First-principles data

Ba3GeO (Pnma) | r²SCAN and r²SCAN+rVV10 | wavenumber of the highest-lying longitudinal polar phonon: 306 cm-1
Gd2GeO5 (P21/c) | r²SCAN and HSE06 | wavenumber of the highest-lying longitudinal polar phonon: 862 cm-1
ErAsTe (Pnma) | DFT (r2SCAN) | wavenumber of the highest-lying longitudinal polar phonon: 173 cm-1
ordered Sr0.25Ca0.75SnO3 (Pm) | DFT (r2SCAN) | wavenumber of the highest-lying longitudinal polar phonon: 734 cm-1
rock-salt AgCl (Fm-3m) | DFT (r2SCAN) | wavenumber of the highest-lying longitudinal polar phonon: 179 cm-1; vs measured: zone-centre LO phonon 196 cm⁻¹ (NaCl type)
BaTbAgTe3 (Cmcm) | r²SCAN and r²SCAN+rVV10 | wavenumber of the highest-lying longitudinal polar phonon: 157 cm-1
larnite (C2S) | DFT (r2SCAN) | wavenumber of the highest-lying longitudinal polar phonon: 1059 cm-1
Bi2Cu5B4O14 (P-1) | r²SCAN and HSE06 | wavenumber of the highest-lying longitudinal polar phonon: 1421 cm-1
ordered AgGa0.5Al0.5O2 (P-3m1) | DFT (r2SCAN) | wavenumber of the highest-lying longitudinal polar phonon: 792 cm-1
PdSb2F12 (palladium(II) hexafluoroantimonate) (P-1) | r²SCAN and r²SCAN+rVV10 | wavenumber of the highest-lying longitudinal polar phonon: 718 cm-1
Rb3NaW2O8 (P-3m1) | DFT (r2SCAN) | wavenumber of the highest-lying longitudinal polar phonon: 953 cm-1
α-zinc borate phosphate | DFT (r2SCAN) | wavenumber of the highest-lying longitudinal polar phonon: 1329 cm-1